Simulation summary

Calculations on W₃Pt intermetallic (P2₁/m) with DFT-r2SCAN yield a unit cell volume (24 atoms) of 375.1 Å³ and a volume per atom of 15.63 Å³. With DFT-r2SCAN, we obtain for paracelsian (Al₂BaSi₂O₈) a cell volume V (52 atoms) of 748.8 Å³. With TM, we obtain for mercury antimonide (HgSb₂) (I4₁22) a cell volume V (Z = 4) of 369.4 Å³. With r2SCAN+U, we obtain for GeV₃O₉ (P42₁2) a cell volume (26 atoms) of 341.6 Å³. With MS2, we obtain for tantalum iridium silicide (TaIrSi₂) (Pmc2₁) a cell volume V (8 atoms) of 115.0 Å³. With DFT-PBEsol, we obtain for indium gallium phosphide (In₂GaP₃) (I-4m2) a cell volume V of 282.5 Å³, a number of formula units Z of 2 and a volume per atom of 23.54 Å³. With r2SCAN+rVV10, we obtain for thallium lead indium bromide (TlPbIn₂Br₆) (R3) a unit cell volume (hexagonal axes, Z = 3) of 1093 Å³. With DFT-PBE, we obtain for MgOsSi (P4/nmm) a conventional cell volume (Z = 2) of 102.3 Å³. With DFT (LDA), we obtain for ScAl2N3 (Imm2) a unit-cell volume (12 atoms) of 136.4 Å³. Calculations on C13H12O5 (P21) with r2SCAN+rVV10 yield a unit-cell volume of 543.0 Å³ and a number of atoms in the cell of 60. Calculations on spinel ZnGa2O4 (Fd-3m) with DFT-r2SCAN yield a unit-cell volume of 581.8 Å³ and a number of formula units Z of 8. Calculations on NbRu₂Mo₅ intermetallic (I4/mmm) with r2SCAN+SOC yield a cell volume (16 atoms) of 246.6 Å³.